{"compound": "SrCaSn", "space_group": "Pnma", "method": "r²SCAN", "cell volume V (12 atoms) [Å³]": 420.0}
{"compound": "HfMoN₂", "space_group": "Pnma", "method": "r²SCAN", "unit cell volume [Å³]": 173.4, "number of formula units Z": 4}
{"compound": "Ti₂Al₅Si", "space_group": "I4̄m2", "method": "r²SCAN", "volume of the conventional unit cell [Å³]": 241.8, "number of formula units Z": 2}
{"compound": "GeSc₂Te₄", "space_group": "F222", "method": "GGA-PBEsol", "volume of the conventional unit cell (28 atoms) [Å³]": 783.1, "volume per atom [Å³]": 27.97}
{"compound": "Sr₃Ce₂PaN₆", "space_group": "C2/m", "method": "r²SCAN", "unit cell volume (Z = 2) [Å³]": 414.0, "volume per atom [Å³]": 17.25}
{"compound": "cubic NaO₄Cl", "method": "MACE-MPA-0 (machine-learned potential)", "unit cell volume (Z = 4) [Å³]": 393.1}
{"compound": "LuCoTe", "space_group": "F4̄3m", "method": "r²SCAN", "unit cell volume (Z = 4) [Å³]": 234.0, "volume per atom [Å³]": 19.50}
{"compound": "Li₃NbO₄", "space_group": "C2/m", "method": "GGA-PBEsol", "unit cell volume [Å³]": 147.3, "number of formula units Z": 2, "volume per atom [Å³]": 9.205}
{"compound": "CsCaAl₆Si₂", "space_group": "P4/mmm", "method": "GGA-PBE", "cell volume [Å³]": 241.2, "number of formula units Z": 1}
{"compound": "Co2PtAl4", "space_group": "R-3m", "method": "GGA-PBEsol", "cell volume (hexagonal axes, Z = 3) [Å³]": 281.0}
{"compound": "Ge2Sn2S3Se", "space_group": "Cm", "method": "HSE", "remark": "doubtful: it relaxed to a cell whose proportions differ from the given one's by over 8%", "unit-cell volume [Å³]": 383.2, "number of formula units Z": 2}
{"compound": "TiC", "space_group": "P6/mmm", "method": "PET-OMat-S (machine-learned potential)", "unit-cell volume (6 atoms) [Å³]": 63.80}
{"compound": "Mn₃Al₂Sn", "space_group": "Cmmm", "method": "PET-OMat-S (machine-learned potential)", "volume of the conventional unit cell (Z = 2) [Å³]": 173.5}
{"compound": "ZnMoO₃", "space_group": "R3c", "method": "GGA-PBEsol", "volume of the unit cell (hexagonal axes) [Å³]": 317.7, "number of atoms in the cell": 30}
{"compound": "BaSrPt2Ni2", "space_group": "Imm2", "method": "HISS+SOC", "conventional cell volume [Å³]": 225.2, "number of formula units Z": 2, "volume per atom [Å³]": 18.76}
{"compound": "GaN", "space_group": "P63/mmc", "method": "GGA-PBE", "volume of the conventional unit cell (Z = 2) [Å³]": 46.75, "volume per atom [Å³]": 11.69}